Calculated properties

[r²SCAN+rVV10] InVO4 in Cmcm: net magnetisation = 0.00 μB per formula unit
[BEEF-vdW] rhombohedral Y₂Fe₁₇ in R-3m, no. 166: net magnetisation = 33.92 μB per formula unit